First-principles data

r²SCAN gives NH4BAsO4F (Cc, No. 9) (remark: signs depend on the cell's orientation) a second-order NLO tensor element d12 of 1.30 pm/V, a second-order NLO tensor element d32 of -0.80 pm/V, a second-order NLO tensor element d13 of -0.74 pm/V, a second-order NLO tensor element d31 of -0.56 pm/V, a second-order NLO tensor element d11 of 0.48 pm/V and a second-order NLO tensor element d33 of -0.26 pm/V.
r²SCAN predicts that ordered Ba0.5Ca0.5TiN2 (P4mm, No. 99) (remark: signs depend on the cell's orientation) has a second-order NLO tensor element d33 of 22.3 pm/V and a second-order NLO tensor element d31 of 13.0 pm/V.
r²SCAN gives Hf2As2O12S (Cc, No. 9) (remark: signs depend on the cell's orientation) a second-order NLO tensor element d11 of 0.29 pm/V, a second-order NLO tensor element d12 of -0.18 pm/V, a second-order NLO tensor element d13 of 0.13 pm/V, a second-order NLO tensor element d31 of 0.11 pm/V, a second-order NLO tensor element d32 of -0.09 pm/V and a second-order NLO tensor element d33 of 0.02 pm/V.
r²SCAN predicts that hexagonal BiPO4 (P3_121, No. 152) (remark: signs depend on the cell's orientation) has a second-order NLO tensor element d11 of 0.95 pm/V.
r²SCAN predicts that KHC4O4Cl2 (P1, No. 1) (remark: signs depend on the cell's orientation) has a second-order NLO tensor element d13 of 0.29 pm/V, a second-order NLO tensor element d31 of -0.22 pm/V, a second-order NLO tensor element d11 of 0.22 pm/V, a second-order NLO tensor element d22 of 0.21 pm/V, a second-order NLO tensor element d32 of -0.15 pm/V and a second-order NLO tensor element d33 of 0.11 pm/V.
r²SCAN predicts that AgPdBF6 (P1, No. 1) (remark: signs depend on the cell's orientation) has a second-order NLO tensor element d22 of 35.9 pm/V, a second-order NLO tensor element d32 of -24.3 pm/V, a second-order NLO tensor element d11 of -12.3 pm/V, a second-order NLO tensor element d12 of -11.3 pm/V, a second-order NLO tensor element d31 of -10.4 pm/V and a second-order NLO tensor element d33 of 6.69 pm/V.